First-principles data

[r2SCAN with HSE06 band edges] La2SiO5 [P21/c, No. 14], point defect Si_i, in the growth that favours it most (remark: further charges may be stable): formation energy in the +4 charge state with the Fermi level at the valence band maximum = -10.72 eV, formation energy in the +3 charge state with the Fermi level at the valence band maximum = -6.27 eV, formation energy in the +2 charge state with the Fermi level at the valence band maximum = -3.65 eV, formation energy in the +1 charge state with the Fermi level at the valence band maximum = 0.45 eV, formation energy in the 0 charge state with the Fermi level at the valence band maximum = 4.43 eV, formation energy in the -1 charge state with the Fermi level at the valence band maximum = 8.91 eV
[r²SCAN] titanium niobium nitride Ti4NbN4 [I4/m, No. 87]: enthalpy of formation = -1.72 eV/atom
[HSE06 with spin–orbit coupling] In0.0625Al0.0625Ga0.875Sb/Al0.4375Ga0.5625Sb heterojunction, strained to GaSb (110): CBO (Al0.4375Ga0.5625Sb relative to In0.0625Al0.0625Ga0.875Sb) = 0.330 eV, VBO (In0.0625Al0.0625Ga0.875Sb relative to Al0.4375Ga0.5625Sb) = 0.185 eV, calculated band gap Eg of In0.0625Al0.0625Ga0.875Sb = 0.593 eV, calculated band gap Eg of Al0.4375Ga0.5625Sb = 1.11 eV
[MACE-MPA-0 (machine-learned potential)] Ti6CoGa2 intermetallic [P-62m, No. 189]: elastic constant C44 = 62.18 GPa, Poisson's ratio from the Hill-averaged bulk and shear moduli = 0.307, longitudinal sound speed in the polycrystalline material = 5.569 km s⁻¹, S-wave velocity of the polycrystalline material = 2.940 km s⁻¹, Debye temperature derived from elastic moduli = 390.3 K
[r²SCAN] Ni4CdP3 [Imm2]: ρλ product along the least favorable axis = 21.3 ×10⁻¹⁶ Ω m²
[r2SCAN+rVV10] GaPO4 [P21/c, No. 14], no spin: theoretical density = 3.57 g/cm³, energy of cohesion = 5.27 eV/atom [measured: GaPO4 (trigonal (quartz form), P3121): density = 3.54 g/cm³ (X-ray density)]
[r2SCAN with spin–orbit coupling] potassium mercury chromium fluoride KHgCrF6 [P-31c, No. 163]: Cr orbital moment for magnetization along [1 0 0.01] = -0.026 μ_B
[r²SCAN] CaZn11Ga intermetallic [C2/m, No. 12]: enthalpy of formation = -0.14 eV/atom